First-principles data

formula  space group  method  remark  result
YMnSi  P4/nmm, No. 129  DFT-r2SCAN  -  highest phonon frequency ω_max 319 cm⁻¹; ⟨ω_ph⟩ 200 cm⁻¹; Debye temperature Θ_D based on the mean phonon frequency ⟨ω⟩ 383 K; widest phononic band gap 47 cm⁻¹; zero-point energy 37.1 meV per atom; specific heat at constant volume at 298 K 0.400 J/g·K
BaB2Se4  Cc  r²SCAN+rVV10  -  highest phonon frequency ω_max 792 cm⁻¹; highest Γ-point LO phonon wavenumber 792 cm⁻¹; ⟨ω_ph⟩ 266 cm⁻¹; Debye temperature Θ_D based on the mean phonon frequency ⟨ω⟩ 510 K; widest phononic band gap 165 cm⁻¹; zero-point energy 49.5 meV per atom
Al2SeO6  Pnnm, No. 58  DFT-r2SCAN  -  highest phonon frequency ω_max 879 cm⁻¹; highest Γ-point LO phonon wavenumber 879 cm⁻¹; ⟨ω_ph⟩ 491 cm⁻¹; Debye temperature Θ_D based on the mean phonon frequency ⟨ω⟩ 942 K; widest phononic band gap 0 cm⁻¹; zero-point energy 91.3 meV per atom
CsNdZnTe3  Cmcm, No. 63  r²SCAN+rVV10  -  highest phonon frequency ω_max 193 cm⁻¹; highest Γ-point LO phonon wavenumber 193 cm⁻¹; ⟨ω_ph⟩ 94 cm⁻¹; Debye temperature Θ_D based on the mean phonon frequency ⟨ω⟩ 180 K; widest phononic band gap 0 cm⁻¹; zero-point energy 17.4 meV per atom
Rb2NaAl3F12  P21/m  DFT-r2SCAN  -  highest phonon frequency ω_max 791 cm⁻¹; highest Γ-point LO phonon wavenumber 791 cm⁻¹; ⟨ω_ph⟩ 315 cm⁻¹; Debye temperature Θ_D based on the mean phonon frequency ⟨ω⟩ 604 K; widest phononic band gap 13 cm⁻¹; zero-point energy 58.6 meV per atom
Ta3P6TeO24  R3, No. 146  DFT-r2SCAN  may be too low, without LO-TO splitting  highest phonon frequency ω_max 1205 cm⁻¹
SrCaCr2O8  I-4m2, No. 119  DFT-r2SCAN  -  highest phonon frequency ω_max 1022 cm⁻¹; highest Γ-point LO phonon wavenumber 1022 cm⁻¹; ⟨ω_ph⟩ 392 cm⁻¹; Debye temperature Θ_D based on the mean phonon frequency ⟨ω⟩ 752 K; widest phononic band gap 409 cm⁻¹; zero-point energy 72.9 meV per atom
AgC2N2H4S  P-1, No. 2  r²SCAN+rVV10  -  highest phonon frequency ω_max 3481 cm⁻¹; highest Γ-point LO phonon wavenumber 3481 cm⁻¹; ⟨ω_ph⟩ 1000 cm⁻¹; Debye temperature Θ_D based on the mean phonon frequency ⟨ω⟩ 1919 K; widest phononic band gap 836 cm⁻¹; zero-point energy 186.0 meV per atom
CaIn4SnS8  R3m, No. 160  r²SCAN+rVV10  -  highest phonon frequency ω_max 369 cm⁻¹; ⟨ω_ph⟩ 173 cm⁻¹; Debye temperature Θ_D based on the mean phonon frequency ⟨ω⟩ 332 K; widest phononic band gap 19 cm⁻¹; zero-point energy 32.2 meV per atom; specific heat at constant volume at 298 K 0.372 J/g·K
CdZnO2  P-4m2  DFT-r2SCAN  -  highest phonon frequency ω_max 522 cm⁻¹; ⟨ω_ph⟩ 284 cm⁻¹; Debye temperature Θ_D based on the mean phonon frequency ⟨ω⟩ 545 K; widest phononic band gap 113 cm⁻¹; zero-point energy 52.9 meV per atom; specific heat at constant volume at 298 K 0.394 J/g·K
AgRhSnS4  Imma, No. 74  DFT-r2SCAN  -  highest phonon frequency ω_max 381 cm⁻¹; ⟨ω_ph⟩ 219 cm⁻¹; Debye temperature Θ_D based on the mean phonon frequency ⟨ω⟩ 421 K; widest phononic band gap 6 cm⁻¹; zero-point energy 40.8 meV per atom; specific heat at constant volume at 298 K 0.342 J/g·K
Fe(H2PO4)2·2H2O  P21/c, No. 14  r²SCAN+U+rVV10  -  highest phonon frequency ω_max 3418 cm⁻¹; highest Γ-point LO phonon wavenumber 3418 cm⁻¹; ⟨ω_ph⟩ 929 cm⁻¹; Debye temperature Θ_D based on the mean phonon frequency ⟨ω⟩ 1781 K; widest phononic band gap 1026 cm⁻¹; zero-point energy 172.7 meV per atom
CuAl2Si2O7F2  Pnma, No. 62  DFT-r2SCAN  -  highest phonon frequency ω_max 1063 cm⁻¹; highest Γ-point LO phonon wavenumber 1063 cm⁻¹; ⟨ω_ph⟩ 490 cm⁻¹; Debye temperature Θ_D based on the mean phonon frequency ⟨ω⟩ 940 K; widest phononic band gap 88 cm⁻¹; zero-point energy 91.1 meV per atom
La7Rh3  P63mc, No. 186  DFT-r2SCAN  -  highest phonon frequency ω_max 136 cm⁻¹; ⟨ω_ph⟩ 75 cm⁻¹; Debye temperature Θ_D based on the mean phonon frequency ⟨ω⟩ 144 K; widest phononic band gap 0 cm⁻¹; zero-point energy 14.0 meV per atom; specific heat at constant volume at 298 K 0.192 J/g·K
BiGa2Se4  P4/nnc, No. 126  r²SCAN+rVV10  -  highest phonon frequency ω_max 296 cm⁻¹; ⟨ω_ph⟩ 144 cm⁻¹; Debye temperature Θ_D based on the mean phonon frequency ⟨ω⟩ 276 K; widest phononic band gap 9 cm⁻¹; zero-point energy 26.8 meV per atom; specific heat at constant volume at 298 K 0.250 J/g·K
Sr5Ga6O14  P21/c  DFT-r2SCAN  -  highest phonon frequency ω_max 766 cm⁻¹; highest Γ-point LO phonon wavenumber 766 cm⁻¹; ⟨ω_ph⟩ 327 cm⁻¹; Debye temperature Θ_D based on the mean phonon frequency ⟨ω⟩ 627 K; widest phononic band gap 28 cm⁻¹; zero-point energy 60.8 meV per atom